Simulation summary

When ordered In₀.₂₅Al₀.₇₅P (P4̄3m, #215) is calculated with r2SCAN meta-GGA, the highest polar longitudinal frequency is 474 cm-1.

When Ni₅O₈ (C2/m, #12) is calculated with PBEsol+U, the highest polar longitudinal frequency is 694 cm-1.

When SnVO4 (I41md) is calculated with r2SCAN+U and HSE06, the highest polar longitudinal frequency is 810 cm-1.

When AlOF (Pnma) is calculated with r2SCAN meta-GGA, the highest polar longitudinal frequency is 944 cm-1.

We ran r2SCAN meta-GGA on LaP₃O₉·3H₂O (P6̄, #174) and found that its highest polar longitudinal frequency is 3738 cm-1.

When CaSn(BO₃)₂ (R3̄, #148) is calculated with r2SCAN meta-GGA, the highest polar longitudinal frequency is 1397 cm-1.

When In₂HfF₆ (P3̄m1, #164) is calculated with r2SCAN and r2SCAN+rVV10, the highest polar longitudinal frequency is 546 cm-1.

When TaO₂ (tantalum dioxide) (I4₁/a, #88) is calculated with r2SCAN meta-GGA, the highest polar longitudinal frequency is 774 cm-1.

We ran r2SCAN+U and HSE06 on YCrSeO₆ (P3̄1c, #163) and found that its highest polar longitudinal frequency is 759 cm-1.

When Gd₄Ga₂O₉ (P2₁/c, #14) is calculated with r2SCAN and HSE06, the highest polar longitudinal frequency is 794 cm-1.

We ran r2SCAN meta-GGA on AgCuAl₂S₄ (I4̄2m, #121) and found that its highest polar longitudinal frequency is 495 cm-1.

When ZnAlVO4 (Imma) is calculated with r2SCAN+U and HSE06, the highest polar longitudinal frequency is 769 cm-1.

We ran r2SCAN meta-GGA on Sr2NbN3 (C2/c) and found that its highest polar longitudinal frequency is 916 cm-1.

We ran r2SCAN meta-GGA on ordered Ga₁.₅Al₀.₅O₃ (R3̄, #148) and found that its highest polar longitudinal frequency is 759 cm-1.

We ran r2SCAN meta-GGA on Ca₂TiO₄ (Pnma, #62) and found that its highest polar longitudinal frequency is 824 cm-1.

We ran r2SCAN meta-GGA on Ca₄N₂Se (Cmcm, #63) and found that its highest polar longitudinal frequency is 530 cm-1.